DFT (LDA) predicts that Cs2TlInI4 in P2/m has a shear modulus (VRH average) of 6.50 GPa, a modulus of elasticity (Hill average) of 17.35 GPa, a Poisson's ratio (Voigt–Reuss–Hill average) of 0.335, a longitudinal wave velocity of the polycrystalline aggregate of 2.288 km s⁻¹ and a v_t (polycrystal) of 1.139 km s⁻¹. PET-OMAD-S (machine-learned potential) predicts that SnSi5 in I-4m2 has a shear modulus (VRH average) of 37.94 GPa, a modulus of elasticity (Hill average) of 97.66 GPa, an elastic constant C11 of 136.4 GPa, an elastic constant C12 of 38.04 GPa, an elastic constant C13 of 56.98 GPa and an elastic constant C33 of 111.2 GPa. PET-MAD-S 1.6 (machine-learned potential) predicts that Mg4Pd2SnGe in P-6m2 has a shear modulus (VRH average) of 34.53 GPa, a modulus of elasticity (Hill average) of 89.59 GPa, an elastic constant C11 of 140.4 GPa, an elastic constant C12 of 81.68 GPa, an elastic constant C13 of 29.96 GPa and an elastic constant C33 of 116.3 GPa. WC predicts that AgInS2 in R-3m has a shear modulus (VRH average) of 23.08 GPa, a modulus of elasticity (Hill average) of 63.30 GPa, an elastic constant C11 of 132.8 GPa, an elastic constant C12 of 59.98 GPa, an elastic constant C13 of 62.55 GPa and an elastic constant C33 of 105.0 GPa. MACE-MPA-0 (machine-learned potential) predicts that FePb2SeTe2 in C2/m has a shear modulus (VRH average) of 14.66 GPa, a modulus of elasticity (Hill average) of 39.27 GPa, a Poisson's ratio (Voigt–Reuss–Hill average) of 0.339, a longitudinal wave velocity of the polycrystalline aggregate of 2.823 km s⁻¹, a v_t (polycrystal) of 1.393 km s⁻¹ and a θ_D from the mean sound velocity of 150.8 K. PET-MAD-S 1.6+D3(BJ) (machine-learned potential) predicts that GaTaO4 in P1 has a shear modulus (VRH average) of 54.15 GPa, a modulus of elasticity (Hill average) of 147.3 GPa, a Poisson's ratio (Voigt–Reuss–Hill average) of 0.360, a longitudinal wave velocity of the polycrystalline aggregate of 5.958 km s⁻¹, a v_t (polycrystal) of 2.789 km s⁻¹ and a θ_D from the mean sound velocity of 402.7 K. PET-OMat-S (machine-learned potential) gives Cu4NiAg in Amm2 a shear modulus (VRH average) of 46.34 GPa, a modulus of elasticity (Hill average) of 125.3 GPa, a highest phonon frequency at q = 0 for the cell used in the calculation of 236.3 cm⁻¹, a Poisson's ratio (Voigt–Reuss–Hill average) of 0.352, a longitudinal wave velocity of the polycrystalline aggregate of 4.678 km s⁻¹ and a v_t (polycrystal) of 2.238 km s⁻¹. PET-OMAD-S (machine-learned potential) gives Sc2S3 in C2/c a shear modulus (VRH average) of 42.36 GPa, a modulus of elasticity (Hill average) of 103.2 GPa, a Poisson's ratio (Voigt–Reuss–Hill average) of 0.218, a longitudinal wave velocity of the polycrystalline aggregate of 6.232 km s⁻¹, a v_t (polycrystal) of 3.743 km s⁻¹ and a θ_D from the mean sound velocity of 450.8 K. MACE-MPA-0 (machine-learned potential) predicts that DyAgSe2 in R-3m has a shear modulus (VRH average) of 12.32 GPa, a modulus of elasticity (Hill average) of 34.16 GPa, an elastic constant C11 of 92.76 GPa, an elastic constant C12 of 39.01 GPa, an elastic constant C13 of 35.54 GPa and an elastic constant C33 of 58.69 GPa. DFT-PBEsol predicts that SrZn2P2 in P-3m1 has a shear modulus (VRH average) of 44.41 GPa, a modulus of elasticity (Hill average) of 110.2 GPa, an elastic constant C11 of 147.0 GPa, an elastic constant C12 of 35.53 GPa and an elastic constant C13 of 35.65 GPa. PET-OMat-S (machine-learned potential) predicts that Hf5Co4Pd in P4/mmm has a shear modulus (VRH average) of 45.71 GPa, a modulus of elasticity (Hill average) of 124.1 GPa, an elastic constant C11 of 200.6 GPa, an elastic constant C12 of 109.3 GPa, an elastic constant C13 of 119.3 GPa and an elastic constant C33 of 211.6 GPa. EAM (force field) predicts that WPt4 in I4/m has a shear modulus (VRH average) of 37.44 GPa, a modulus of elasticity (Hill average) of 106.3 GPa, an elastic constant C11 of 266.4 GPa, an elastic constant C12 of 199.4 GPa, an elastic constant C13 of 206.5 GPa and an elastic constant C33 of 244.1 GPa. DFT-PBEsol gives MgCuAs in P63mc a shear modulus (VRH average) of 31.74 GPa, a modulus of elasticity (Hill average) of 84.87 GPa, an elastic constant C11 of 137.0 GPa, an elastic constant C12 of 99.90 GPa, an elastic constant C13 of 43.71 GPa and an elastic constant C33 of 140.0 GPa. PET-OMAD-S (machine-learned potential) gives LiBa2AgAs2 in P-6m2 a shear modulus (VRH average) of 28.30 GPa, a modulus of elasticity (Hill average) of 69.59 GPa, an elastic constant C11 of 91.99 GPa, an elastic constant C12 of 24.97 GPa, an elastic constant C13 of 25.93 GPa and an elastic constant C33 of 57.34 GPa. MACE-MPA-0 (machine-learned potential) predicts that TaNb2Mn3Co3Ga3 in Imm2 has a shear modulus (VRH average) of 84.15 GPa, a modulus of elasticity (Hill average) of 219.2 GPa, a highest phonon frequency at q = 0 for the cell used in the calculation of 267.2 cm⁻¹, an energy relative to the composition-weighted average of TaMnCoGa and NbMnCoGa in their F-43m forms of -0.741 meV atom⁻¹, a Poisson's ratio (Voigt–Reuss–Hill average) of 0.302 and a longitudinal wave velocity of the polycrystalline aggregate of 5.603 km s⁻¹. PET-OMat-S (machine-learned potential) gives LiZrIrSn in F-43m a shear modulus (VRH average) of 71.64 GPa, a modulus of elasticity (Hill average) of 183.1 GPa, an elastic constant C11 of 199.4 GPa, an elastic constant C12 of 106.3 GPa, an elastic constant C44 of 95.67 GPa and a Poisson's ratio (Voigt–Reuss–Hill average) of 0.278.